DFT results

We ran r2SCAN on amorphous magnesium-nickel-aluminum (60 at.% Mg, 21 at.% Ni and 19 at.% Al) (remark: a learned potential made the glass) and found that its states at Fermi level is 0.35 per eV per atom and its bare Sommerfeld coefficient is 1.01 ×10⁻⁴ k_B/K per atom.
We ran r²SCAN+rVV10 on monoclinic Mg2HgTe3 (Cc) and found that its isochoric heat capacity (50 K) is 68.4 J/(mol K), its isochoric heat capacity (100 K) is 106.8 J/(mol K), its isochoric heat capacity (200 K) is 135.0 J/(mol K), its isochoric heat capacity (298 K) is 142.8 J/(mol K), its isochoric heat capacity (600 K) is 147.6 J/(mol K) and its isochoric heat capacity (1000 K) is 148.8 J/(mol K).
When trigonal NaC3 (P-3m1) is calculated with r²SCAN+rVV10, quasi-harmonic to first order, at constant pressure, with the electrons' part, if any, the heat capacity at constant pressure at 300 K by r2SCAN is 54.0 J/(mol K).
We ran r2SCAN on tetragonal Co6AlGe (P4/mmm) and found that its energy above hull is 111 meV/atom, its cohesive energy is 4.53 eV/atom, its states at Fermi level is 0.66 per eV per atom, its unenhanced Sommerfeld coefficient is 12.40 mJ/(mol K²) and its density is 8.13 g/cm³.
We ran r²SCAN+rVV10 on amorphous Si35Ge31Se34 (remark: a learned potential made the glass) and found that its vibrational entropy at 300 K is 3.81 k_B per atom and its zero-point energy is 39.9 meV/atom.
When monoclinic V2Pd8Au (C2/m) is calculated with r2SCAN, the energy above hull is 16 meV/atom, the cohesive energy is 4.36 eV/atom, the states at Fermi level is 0.72 per eV per atom, the unenhanced Sommerfeld coefficient is 18.7 mJ/(mol K²), the density is 11.65 g/cm³ and the formation energy with spin-orbit coupling is -0.221 eV/atom.
When Sc2AsSe (P4/mmm) is calculated with PBEsol, the entropy at 298.15 K is 123.28 J/(mol K).
When tetragonal La2MgCu (P4/mmm) is calculated with r2SCAN, the energy above hull is 36 meV/atom, the cohesive energy is 3.48 eV/atom, the states at Fermi level is 1.11 per eV per atom, the unenhanced Sommerfeld coefficient is 10.48 mJ/(mol K²) and the density is 5.47 g/cm³.
We ran r2SCAN on VRh3 (Pm-3m) and found that its isochoric heat capacity (50 K) is 20.0 J/(mol K), its isochoric heat capacity (100 K) is 59.6 J/(mol K), its isochoric heat capacity (200 K) is 86.8 J/(mol K), its isochoric heat capacity (298 K) is 93.6 J/(mol K), its isochoric heat capacity (600 K) is 98.0 J/(mol K) and its isochoric heat capacity (1000 K) is 99.2 J/(mol K).
When orthorhombic LaMg4Ru (Pmma) is calculated with r2SCAN, the energy above hull is 2 meV/atom, the cohesive energy is 3.00 eV/atom, the states at Fermi level is 0.60 per eV per atom, the unenhanced Sommerfeld coefficient is 8.52 mJ/(mol K²) and the density is 3.98 g/cm³.
When trigonal thorium monocarbide (ThC) (P-3m1) is calculated with PBEsol, harmonic, at constant volume, the harmonic heat capacity at 298 K by PBEsol is 44.8 J/(mol K). In experiments on ThC (NaCl type, Fm-3m), the heat capacity is 45.1 J/(mol K).
When orthorhombic Ba3InBi3 (Pnma) is calculated with r²SCAN+rVV10, the energy above hull is 0.0 meV/atom, the cohesive energy is 3.42 eV/atom, the states at Fermi level is 0.01 per eV per atom, the unenhanced Sommerfeld coefficient is 0.14 mJ/(mol K²), the density is 6.72 g/cm³ and the formation energy with spin-orbit coupling is -0.994 eV/atom.
We ran r2SCAN on LiBa3IrO6 (C2/c) and found that its isochoric heat capacity (50 K) is 55 J/(mol K), its isochoric heat capacity (100 K) is 122 J/(mol K), its isochoric heat capacity (200 K) is 198 J/(mol K), its isochoric heat capacity (298 K) is 232 J/(mol K), its isochoric heat capacity (600 K) is 262 J/(mol K) and its isochoric heat capacity (1000 K) is 270 J/(mol K).
When orthorhombic Mg5Au2 (Ibam) is calculated with r2SCAN, the energy above hull is 14 meV/atom, the cohesive energy is 2.65 eV/atom, the states at Fermi level is 0.35 per eV per atom, the unenhanced Sommerfeld coefficient is 5.74 mJ/(mol K²), the density is 6.29 g/cm³ and the formation energy with spin-orbit coupling is -0.472 eV/atom.
When amorphous Zn75Hf25 oxide is calculated with r²SCAN+rVV10 (remark: a learned potential made the glass), the vibrational entropy at 300 K is 2.78 k_B per atom and the zero-point energy is 59.8 meV/atom.
When ilmenite-type magnesium metastannate (MgSnO3) (R-3) is calculated with r2SCAN, the vibrational entropy (50 K) is 3.0 J/(mol K), the vibrational entropy (100 K) is 15.0 J/(mol K), the vibrational entropy (200 K) is 49.0 J/(mol K), the vibrational entropy (298 K) is 81.5 J/(mol K), the vibrational entropy (600 K) is 155.5 J/(mol K) and the vibrational entropy (1000 K) is 216.0 J/(mol K).
When orthorhombic Rh3Te2 (Cmcm) is calculated with r2SCAN, the energy above hull is 36 meV/atom, the cohesive energy is 4.45 eV/atom, the states at Fermi level is 0.62 per eV per atom, the unenhanced Sommerfeld coefficient is 7.35 mJ/(mol K²), the density is 10.39 g/cm³ and the formation energy with spin-orbit coupling is -0.266 eV/atom.
We ran r2SCAN on half-Heusler MnAuSn and found that its energy above hull is 0.0 meV/atom, its cohesive energy is 3.56 eV/atom, its states at Fermi level is 0.28 per eV per atom, its unenhanced Sommerfeld coefficient is 1.95 mJ/(mol K²), its density is 9.64 g/cm³ and its formation energy with spin-orbit coupling is -0.283 eV/atom.
When tetragonal SrNiRuGe2 (I-4m2) is calculated with r2SCAN, the energy above hull is 0.0 meV/atom, the cohesive energy is 4.64 eV/atom, the states at Fermi level is 0.31 per eV per atom, the unenhanced Sommerfeld coefficient is 3.60 mJ/(mol K²) and the density is 7.03 g/cm³.
We ran r²SCAN+rVV10 on amorphous Ti0.79La0.13Nb0.08O1.98 (remark: a learned potential made the glass) and found that its vibrational entropy at 300 K is 2.18 k_B per atom and its zero-point energy is 72.1 meV/atom.
We ran r²SCAN+rVV10 on NiSnPoO (P4/nmm) and found that its energy above hull is 275 meV/atom, its cohesive energy is 3.97 eV/atom, its states at Fermi level is 0.32 per eV per atom, its unenhanced Sommerfeld coefficient is 3.00 mJ/(mol K²), its density is 7.16 g/cm³ and its formation energy with spin-orbit coupling is -0.519 eV/atom.
When tetragonal HfW2VC4 (P4/mmm) is calculated with PBEsol+DMFT, the electronic heat capacity coefficient γ is 10.288 mJ/(mol K²).
When orthorhombic Ba5Sr2Zn (Pbam) is calculated with r2SCAN, the energy above hull is 40 meV/atom, the cohesive energy is 1.93 eV/atom, the states at Fermi level is 0.71 per eV per atom, the unenhanced Sommerfeld coefficient is 13.44 mJ/(mol K²) and the density is 3.48 g/cm³.
When hexagonal TiMn2GaC2 (P6_3/mmc) is calculated with r2SCAN, the energy above hull is 0.0 meV/atom, the cohesive energy is 5.31 eV/atom, the states at Fermi level is 0.40 per eV per atom, the unenhanced Sommerfeld coefficient is 5.64 mJ/(mol K²) and the density is 6.34 g/cm³.
When Ni9InSb2 (P4/mmm) is calculated with r2SCAN, the energy above hull is 31 meV/atom, the cohesive energy is 4.21 eV/atom, the states at Fermi level is 0.36 per eV per atom, the unenhanced Sommerfeld coefficient is 10.1 mJ/(mol K²), the density is 9.77 g/cm³ and the formation energy with spin-orbit coupling is -0.096 eV/atom.
When cubic YRhPdSn (F-43m) is calculated with r2SCAN, the energy above hull is 70 meV/atom, the cohesive energy is 5.05 eV/atom, the states at Fermi level is 0.59 per eV per atom, the unenhanced Sommerfeld coefficient is 5.56 mJ/(mol K²), the density is 9.28 g/cm³ and the formation energy with spin-orbit coupling is -0.811 eV/atom.
When tetragonal Ti2Co2Pt2ZnAl (P-4m2) is calculated with r2SCAN, the energy above hull is 0.0 meV/atom, the cohesive energy is 5.17 eV/atom, the states at Fermi level is 0.34 per eV per atom, the unenhanced Sommerfeld coefficient is 6.48 mJ/(mol K²), the density is 10.44 g/cm³ and the formation energy with spin-orbit coupling is -0.761 eV/atom.
We ran PBEsol on monoclinic Be2TeO (Cm) and found that its mean electronic relative permittivity is 5.543, its mean linear thermal expansion coefficient at 300 K is 5.320 10⁻⁶/K, its mean Grüneisen parameter at 300 K is 0.444, its heat capacity at constant pressure at 300 K is 71.76 J/(mol K), its entropy at 298.15 K is 80.20 J/(mol K) and its long-wavelength refractive index (mean over directions) is 2.354.
When tetragonal WTiO4 (I4_1md) (+2.4% biaxial strain in the (001) plane) is calculated with PBEsol+DMFT, the electronic heat capacity coefficient γ is 9.642 mJ/(mol K²).
When cubic Sr2ErReO6 (Fm-3m) is calculated with r2SCAN, the energy above hull is 44 meV/atom, the states at Fermi level is 0.33 per eV per atom, the unenhanced Sommerfeld coefficient is 7.8 mJ/(mol K²), the density is 7.46 g/cm³, the net moment without 4f moments is 2 μB per formula unit and the formation energy with spin-orbit coupling is -2.892 eV/atom.
When YCoNiAs2 (P4/nmm) is calculated with PBEsol+DMFT, the electronic heat capacity coefficient γ is 7.145 mJ/(mol K²).
When orthorhombic ordered Sr0.75Ca0.25S (Cmmm) is calculated with r²SCAN+rVV10, the vibrational entropy (50 K) is 5.0 J/(mol K), the vibrational entropy (100 K) is 19.8 J/(mol K), the vibrational entropy (200 K) is 46.2 J/(mol K), the vibrational entropy (298 K) is 64.2 J/(mol K), the vibrational entropy (600 K) is 98.0 J/(mol K) and the vibrational entropy (1000 K) is 123.2 J/(mol K).